{"formula": "F-43m CdS(100) grown on P212121 As2O5(100)", "xc": "r2SCAN+rVV10", "shortest distance across [Å]": 1.67}
{"formula": "HfSeS", "sg": "P2/m, No. 10", "xc": "r2SCANh", "remark": "doubtful: it includes the strain energy of another functional's geometry", "energy of mixing from HfS2 and HfSe2 in the P-3m1 structure [meV/atom]": 3.363}
{"formula": "hexagonal gallium telluride", "case": "Ag dopant on a Te site (Ag_Te), site fraction 1/16", "xc": "HSE06+D3(BJ)", "remark": "doubtful: it includes the strain energy of another functional's geometry", "substitution energy [eV]": 2.7}
{"formula": "MgCoAs", "sg": "Pnma, No. 62", "xc": "PBEsol", "remark": "without LO-TO splitting", "top optical phonon [cm-1]": 298}
{"formula": "CrSbTe", "sg": "P213, No. 198", "xc": "r2SCAN", "energy above hull [meV/atom]": 39, "cohesive energy [eV/atom]": 3.02, "density [g/cm³]": 6.73, "formation energy with spin-orbit coupling [eV/atom]": -0.250}
{"formula": "inverse spinel magnesium indium sulfide", "sg": "Imma, No. 74", "xc": "r2SCAN+rVV10", "remark": "in the model cell's axes, which needn't be the real crystal's", "elastic constant C11 [GPa]": 132, "elastic constant C12 [GPa]": 39.1, "elastic constant C13 [GPa]": 67.1, "elastic constant C33 [GPa]": 97.9, "elastic constant C44 [GPa]": 42.2, "elastic constant C66 [GPa]": 15.5}
{"formula": "SrGeS2", "sg": "Pm, No. 6", "xc": "r2SCAN", "energy of formation [eV/atom]": -1.4}
{"formula": "C10H6I2", "sg": "Cc, No. 9", "xc": "r2SCAN+rVV10", "elastic constant (C46) [GPa]": 2.1}
{"formula": "strontium pyrovanadate", "sg": "C2/m, No. 12", "xc": "r2SCAN with HSE06 band edges", "p type limit above valence band [eV]": 1.80, "n type limit below conduction band [eV]": 1.07}
{"formula": "KInBr4", "sg": "Pnna", "xc": "r2SCAN+rVV10", "energy of formation [eV/atom]": -1.3}
{"formula": "V3NiPt4", "sg": "Pmmm, No. 47", "xc": "r2SCAN", "shear modulus [GPa]": 117, "Young's modulus [GPa]": 298, "Poisson ratio": 0.27, "density [g/cm³]": 14.7, "hydrostatic bulk modulus [GPa]": 217, "universal anisotropy index": 0.58}
{"formula": "BiScNbO6", "sg": "P42nm, No. 102", "xc": "r2SCAN", "resistivity times mean free path along worst axis [×10⁻¹⁶ Ω m²]": 101}